Calculated properties

tetragonal Y3ScAg4 intermetallic (space group #123) / DFT (r2SCAN) / maximum ρλ over the transport axes: 16.6 ×10⁻¹⁶ Ω m²
cuprostibite (Cu2Sb) / DFT (r2SCAN) / maximum ρλ over the transport axes: 14.6 ×10⁻¹⁶ Ω m²
ScZn2Si (space group P4/mmm) / DFT (r2SCAN) / maximum ρλ over the transport axes: 16.0 ×10⁻¹⁶ Ω m²
tetragonal copper nickel selenide Cu3NiSe4 (space group #121) / DFT (r2SCAN) / maximum ρλ over the transport axes: 24.0 ×10⁻¹⁶ Ω m²
orthorhombic V12Si3P (space group #47) / DFT (r2SCAN) / maximum ρλ over the transport axes: 12.2 ×10⁻¹⁶ Ω m² / spin polarization of the current: -21 %
monoclinic Ac3Al4Sn2 intermetallic (space group #12) / DFT (r2SCAN) / maximum ρλ over the transport axes: 43.2 ×10⁻¹⁶ Ω m²
Np2AuSb4 (space group P-4m2) / r2SCAN+rVV10 / maximum ρλ over the transport axes: 55.2 ×10⁻¹⁶ Ω m²
LaAg2GaSn (space group P4/nmm) / DFT (r2SCAN) / maximum ρλ over the transport axes: 24.8 ×10⁻¹⁶ Ω m²
SrAgSi2 (space group Cmcm) / DFT (r2SCAN) / maximum ρλ over the transport axes: 38.3 ×10⁻¹⁶ Ω m²
Sc5CuGa4 (space group P4/mmm) / DFT (r2SCAN) / maximum ρλ over the transport axes: 25.8 ×10⁻¹⁶ Ω m²
rhombohedral Sr2Au15In2 intermetallic (space group #166) / DFT (r2SCAN) / maximum ρλ over the transport axes: 20.2 ×10⁻¹⁶ Ω m²
Sr2Pd6ZnAs (space group C2/m) / DFT (r2SCAN) / maximum ρλ over the transport axes: 58.3 ×10⁻¹⁶ Ω m²